Computed values

r2SCAN meta-GGA predicts that tetragonal ScHfZn [I4mm, tetragonal] has an average partial charge on scandium by Bader partitioning of 1.28 e, an average partial charge on hafnium by Bader partitioning of -0.07 e and an average partial charge on zinc by Bader partitioning of -1.20 e.
r2SCAN meta-GGA predicts that monoclinic Pd$_5$CuGe [C2/c, monoclinic] has an average partial charge on palladium by Bader partitioning of -0.16 e, an average partial charge on copper by Bader partitioning of 0.20 e and an average partial charge on germanium by Bader partitioning of 0.62 e.